Calculated properties

[r2SCAN+U+rVV10] Fe2MnCl8 [C2/m]: Neel temperature = 100 K, mean field temperature = 222 K, Curie Weiss temperature = -230 K, magnon bandwidth = 30 meV, fastest magnon speed = 8.6 km/s, slowest magnon speed = 2.9 km/s